Calculated properties

With GGA-PBEsol, we obtain for LuWN3 (P21/m) a ⟨d⟩ from the Lu site to its 6 NNs of 2.305 angstrom.